r²SCAN+D3(BJ) predicts that Se (P4<sub>2</sub>/mnm, No. 136) has a calculated band gap of 0.00 eV. In experiments on Se (hexagonal, P3121), the band gap is 1.74 eV (300 K, direct).